{"compound": "MnPd2F6", "space_group": "C2/m, no. 12", "method": "r2SCAN+U", "bulk modulus [GPa]": 43}
{"compound": "Ag2CdPbS2Se2", "space_group": "Fmm2, no. 42", "method": "DFT (LDA)", "density of states within about 0.2 eV of the Fermi level [states/eV per atom]": 0.284}
{"compound": "Ni2Si (101) (Pnma)/LaGa2 (0001) (P6/mmm) junction", "method": "r2SCAN+rVV10", "work of separation [J/m²]": 3.00, "shortest distance across [Å]": 2.58, "contact potential [eV]": 1.56}
{"compound": "Np2O2Te", "space_group": "I4/mmm", "method": "DFT (r2SCAN)", "distance to the next valence band of its spin [eV]": 0.00}
{"compound": "SmCr4Al8", "space_group": "I4/mmm, no. 139", "method": "DFT (r2SCAN)", "largest spin moment within a sphere without 4f moments [μB]": 2.94, "best other order less best altermagnet [meV per magnetic atom]": -201}
{"compound": "In2SeS2", "space_group": "I41md", "system": "electrons", "method": "HSE06 with spin–orbit coupling", "Seebeck coefficient at 300 K (doping 1e+18 per cm³) [μV/K]": -330, "Seebeck coefficient at 300 K (doping 1e+19 per cm³) [μV/K]": -149, "Seebeck coefficient at 300 K (doping 1e+20 per cm³) [μV/K]": -41}
{"compound": "BaSr2Ga4O9", "space_group": "R32, no. 155", "method": "DFT (PBEsol)", "formation energy [eV/atom]": -2.2}
{"compound": "Na2CeSc2Se6", "space_group": "C2/m, no. 12", "method": "r2SCAN+rVV10", "energy above hull [meV/atom]": 55, "cohesive energy [eV/atom]": 4.65, "density [g/cm³]": 4.42}
{"compound": "V5Ge", "space_group": "Cmmm", "method": "MACE-MPA-0 (machine-learned potential)", "volume [Å³/atom]": 13}
{"compound": "GeAs2", "space_group": "Pbam", "method": "r2SCAN+rVV10 shifted to the HSE06 gap", "refractive index at 589 nm (along a)": 4.01, "refractive index at 589 nm (along b)": 4.22, "refractive index at 589 nm (along c)": 4.43}
{"compound": "Ir2CuAl", "space_group": "Fm-3m, no. 225", "method": "PET-OMat-S (machine-learned potential)", "lowest optical phonon at the zone centre (negative if imaginary) [cm⁻¹]": 121.0}
{"compound": "ZrTi3C2Se2", "space_group": "P3m1, no. 156", "method": "DFT (r2SCAN)", "bulk modulus [GPa]": 167}
{"compound": "Cs2MnAuBr6", "space_group": "I4/mmm", "method": "r2SCAN+U+rVV10", "electrons per atom (filled shells, Cs 5p)": 6.0, "band centre from the valence band top (filled shells, Cs 5p) [eV]": -7.33, "electrons per atom (filled shells, Mn 3d)": 5.2, "band centre from the valence band top (filled shells, Mn 3d) [eV]": -3.87, "electrons per atom (filled shells, Au 5d)": 9.5, "band centre from the valence band top (filled shells, Au 5d) [eV]": -3.20}
{"compound": "C8H8I4", "space_group": "P2_1/c, no. 14", "system": "+3% uniaxial strain along [010]", "method": "r2SCAN+D3(BJ)", "hole mass (harmonic mean over directions) [m_e]": 1.384}
{"compound": "PrPm2N3", "space_group": "P-3m1, no. 164", "method": "r2SCAN shifted to the HSE06 gap", "refractive index at long wavelengths": 3.71, "electronic permittivity": 13.8, "refractive index at 589 nm": 2.69, "birefringence at long wavelengths": 0.010, "birefringence at 589 nm": 0.003, "onset of direct absorption at 1 per μm [eV]": 0.73}
{"compound": "C14H17N3O2", "space_group": "P-1, no. 2", "method": "r2SCAN+rVV10", "formation energy [eV/atom]": -0.1}
{"compound": "HfB2 (10-11) (P6/mmm)/BaSrTi2O6 (100) (I4mm) [perovskite (110)] junction", "method": "r2SCAN+rVV10", "remark": "this method failed a lab check: work of separation", "work of separation [J/m²]": 1.88}
{"compound": "Cs2Mg3Te4", "space_group": "Ibam, no. 72", "method": "Boltzmann equation in r2SCAN+rVV10", "share of the lattice thermal conductivity that is tunnelling between modes at 300 K by the Boltzmann equation in r2SCAN [%]": 13.11, "ratio of the best direction's lattice thermal conductivity to the worst's at 300 K by the Boltzmann equation in r2SCAN": 1.43, "lattice thermal conductivity in r2SCAN with dispersion forces at 300 K in the worst direction [W/(m K)]": 0.637, "mean width of the phonons, as a share of their frequency, at 300 K by the Boltzmann equation in r2SCAN [%]": 2.09, "mean lattice thermal conductivity at 300 K by the Boltzmann equation in r2SCAN [W/(m K)]": 0.80}
{"compound": "AgCuIrO4", "space_group": "Imma, no. 74", "method": "DFT (r2SCAN)", "sizes of spin moments (with spin-orbit coupling, Cu) [μB]": 0.40, "sizes of spin moments (with spin-orbit coupling, O) [μB]": 0.05}
{"compound": "CaMgNi3B", "space_group": "P6/mmm, no. 191", "method": "DFT (r2SCAN)", "remark": "metallic, and in good metals electrons carry most of the heat", "bulk over shear modulus": 1.92, "longitudinal sound speed [km/s]": 5.89, "transverse sound speed [km/s]": 3.26, "mean sound speed [km/s]": 3.64, "Debye temperature [K]": 451, "minimum lattice thermal conductivity [W/(m K)]": 1.2}
{"compound": "PbGeF6", "space_group": "R-3, no. 148", "method": "DFT (r2SCAN)", "hole mass (in the ab plane) [m_e]": 11, "hole mass (along c) [m_e]": 4.8}
{"compound": "Sr8SnPbO12", "space_group": "R-3, no. 148", "system": "+1% uniaxial strain along [11-20]", "method": "AM05", "calculated band gap [eV]": 2.3}
{"compound": "ordered Ga0.75Al0.25", "space_group": "Imm2, no. 44", "method": "DFT (r2SCAN)", "unscreened plasma energy of free electrons [eV]": 12.36, "least unscreened plasma energy over polarisations [eV]": 11.70, "lowest plasmon [eV]": 14.10, "plasmonic quality −ε1/ε2 at 633 nm": 5.8, "sunlight absorbed by an opaque piece [%]": 4, "daylight through a 10 nm film [%]": 9}
{"compound": "Ba2Pd6SnSi", "space_group": "C2/m", "method": "DFT (r2SCAN)", "interband ε2 (0.5 eV)": 34, "interband ε2 (0.75 eV)": 22, "interband ε2 (1 eV)": 18, "interband ε2 (1.25 eV)": 17, "interband ε2 (1.5 eV)": 16, "interband ε2 (2 eV)": 18}